formula & space group & system & functional & remark & result \\
\hline
HfNbSi₂C₄ & P3m1 & - & MACE-MPA-0 (machine-learned potential) & - & formation energy per atom -0.1 eV atom⁻¹ \\
lanthanum lead phosphide La₅Pb₃P & P6₃/mcm & electrons in the conduction band & HSE06+SOC & - & maximum PF/τ at 300 K 13 ×10¹⁰ W/(m K² s); maximum PF/τ at 600 K 13 ×10¹⁰ W/(m K² s); maximum PF/τ at 900 K 13 ×10¹⁰ W/(m K² s) \\
intermetallic Ti₂AuGa & Pmmn & without spin polarization & r²SCAN & - & formation energy per atom -0.4 eV atom⁻¹ \\
lutetium carbide Lu₃C & Immm & - & PBEsol+SOC & - & density of states within about 0.2 eV of the Fermi energy 1.093 states/eV per atom \\
ordered Sr₁.₅Ca₀.₅UN₃ & C2/m & - & r²SCAN & - & net magnetization 0.0 Bohr magnetons per atom \\
IrAlSi & Pmn21 & - & r²SCAN & - & unscreened plasma frequency 4.04 eV; rms Fermi velocity ⟨v_F²⟩^(1/2) 5.51 ×10⁵ m/s; ρλ 18.0 ×10⁻¹⁶ Ω m²; ω_p,min 3.28 eV; ω_p,max 5.21 eV; ρλ product along the best axis 11.7 ×10⁻¹⁶ Ω m² \\
K₃As(0001)/Li₂PdO₂(011) heterojunction & - & - & r2SCAN+rVV10 with HSE06 band edges & - & VBO (film relative to the substrate) 1.96 eV; CBO (film relative to the substrate) -0.56 eV \\
La₃B₂N₄ & Immm & - & r²SCAN & - & ρ_ph(300 K) along the best-conducting direction (r2SCAN, SOC-corrected where applicable) 20.07 μΩ-cm \\
CuAlGeSe4 & I-4 & - & HSE06+SOC & - & a-axis electrical conductivity per relaxation time σ/τ of the undoped material at 900 K 5e-05 ×10¹⁸ per Ω m s; undoped conductivity σ along lattice vector c divided by scattering time τ at 900 K 4.6e-05 ×10¹⁸ per Ω m s \\
Ba2AuP & Fm-3m & - & PET-OMat-S (machine-learned potential) & - & bulk modulus B_0 36 GPa \\
CaAg2In & P4/mmm & - & r²SCAN & - & formation energy per atom -0.2 eV atom⁻¹ \\
potassium actinium uranium selenide K₂AcUSe₄ & P2/m & - & r2SCAN+rVV10 & - & effective DOS N_v (T = 300 K) 4.1e+19 per cm³; ΔE to next VB (same spin) 0.09 eV; absolute energy difference between the majority- and minority-spin VBMs 2.37 eV \\
copper cadmium aluminum telluride CuCd₂AlTe₄ & I4̄2m & - & r²SCAN & - & formation energy per atom -0.5 eV atom⁻¹ \\
intermetallic Zr₂WPt & P4/mmm & - & r²SCAN & - & DOS at the Fermi level 0.61 per eV per atom \\
Li4CeY3S8 & R-3m & - & r²SCAN & - & electron occupation of the 5d subshell per cerium atom 1.8; electron occupation of the 4f subshell per cerium atom 1.2; occupied Ce 4f band center relative to the valence band maximum -0.34 eV; electron occupation of the 4d subshell per yttrium atom 1.8; electron occupation of the 3p subshell per sulfur atom 4.9; occupied S 3p band center relative to the valence band maximum -3.55 eV \\
Rb₂K₂OI₂ & I4/mmm & - & r2SCAN+rVV10 & - & calculated E_g^dir 1.63 eV; calculated band gap in the presence of spin-orbit coupling 1.62 eV \\
γ-InSe & - & - & r2SCAN+rVV10 & - & cell volume per atom 29 Å3/atom \\
AlB3N4 & Amm2 & - & r²SCAN & - & cell volume per atom 7 Å3/atom \\
Nb₂PtSe₂S₄ & C2/m & at T = 300 K & r2SCAN+rVV10 & metallic, and in good metals electrons carry most of the heat; the lattice part leaves out scattering by electrons, so may be too high & phononic part of the thermal conductivity 15 W/m·K; isotopically pure lattice thermal conductivity 15 W/m·K; lattice contribution to the thermal conductivity with 100 nm grains 7.9 W/m·K; lattice thermal diffusivity α_L 8.3 mm²/s; constant-volume volumetric heat capacity ρc_v 1.83 MJ/(m³ K); heat-capacity-weighted anharmonic phonon linewidth as a percentage of frequency 0.75 \\
ZnAl₂Se₂S₂ & C2 & - & r2SCAN+rVV10 & - & net magnetization 0.0 Bohr magnetons per atom \\
TiTaNbIr & F-43m & - & GGA-PBEsol & - & softest optical mode frequency at q = 0 (negative if unstable) 157.5 cm-1; electron-phonon coupling constant λ 0.342; electron mean free path λ (300 K) 6.957 nm \\
intermetallic Mn₂Pd₆Ag & C2/m & - & r²SCAN & - & electric field gradient (EFG) V_zz at manganese nuclei -0.66 ×10²¹ V/m²; Mn-site field-gradient asymmetry parameter 0.00; absolute value of the nuclear quadrupole coupling constant of manganese 5.27 MHz; highest Mn NQR frequency 1.58 MHz; electric field gradient (EFG) V_zz at silver nuclei -4.03 ×10²¹ V/m²; Ag-site field-gradient asymmetry parameter 0.02 \\
lanthanum gold aluminum silicide La₃AuAl₃Si₂ & P6̄2m & (101̄0) face, 12.5 Å thick layer & GGA-PBEsol & - & surface energy 1.1 J/m2 \\
intermetallic Zr₂Ir₃Al₂ & R3̄m & lattice fixed to that of Zr₂Ir₃In₂ & r²SCAN & - & softest optical mode frequency at q = 0 (negative if unstable) 70.52 cm-1 \\
AgPbAsS₃ & P2₁/c & N atom occupying a S lattice site, 4e site, x = 0.38, y = 0.72, z = 0.64, in the growth limit that most favours the defect & r2SCAN with HSE06 band edges & - & formation energy at the VBM for charge state +1 3.12 eV; formation energy at the VBM for charge state 0 3.34 eV; formation energy at the VBM for charge state -1 3.76 eV \\
C₂₅H₂₅BrO₅ & P1 & - & HSE & - & calculated E_g^dir 4.19 eV; calculated band gap in the presence of spin-orbit coupling 4.18 eV \\
La3RuSi3 & C2/m & - & r²SCAN & - & cell volume per atom 24 Å3/atom \\
intermetallic SrPt₂Bi₂ & P4/nmm & - & r2SCAN+rVV10 & - & ε′(633 nm) -3.0; absorptive part ε_2 of the complex permittivity for 633 nm light 17 \\
rhombohedral BaTiO₃ & R3m & Cu atom occupying a Ti lattice site & r2SCAN with HSE06 band edges & further charges may be stable & number of singly occupied orbitals in the -1 charge state 2; number of singly occupied orbitals in the -2 charge state 1; number of singly occupied orbitals in the -3 charge state 0.00 \\
intermetallic PdZn₂In & P6₃/mmc & - & r²SCAN & - & interband ε_2 at 0.5 eV 21; interband ε_2 at 0.75 eV 11; interband ε_2 at 1 eV 9.1; interband ε_2 at 1.25 eV 17; interband ε_2 at 1.5 eV 17; interband ε_2 at 2 eV 28 \\
ordered CaSe₀.₇₅S₀.₂₅ & P4/mmm & - & r2SCAN+rVV10 & - & electron occupation of the 4p subshell per selenium atom 5.4; occupied Se 4p band center relative to the valence band maximum -1.53 eV; electron occupation of the 3p subshell per sulfur atom 5.4; occupied S 3p band center relative to the valence band maximum -1.67 eV \\
palladium copper antimonide Pd₅CuSb & P4/mmm & - & r²SCAN & - & ε′(633 nm) -6.0; absorptive part ε_2 of the complex permittivity for 633 nm light 19 \\